Simulation summary

| crystal | symmetry | theory | formation energy [eV atom⁻¹] | measured |
|---|---|---|---|---|
| SrRh2H7 | Fd-3m, no. 227 | DFT (r2SCAN) | -0.27 | - |
| ZnSiP2 | Pna2_1, no. 33 | DFT (r2SCAN) | -0.40 | ZnSiP2 (I-42d): formation enthalpy = -123.9 kJ/mol |
| GeSi5N8 | Pm | PET-MAD-S 1.6 (machine-learned potential) | -1.11 | - |
| LaVBN | P4/nmm, no. 129 | PET-OMat-S (machine-learned potential) | -0.82 | - |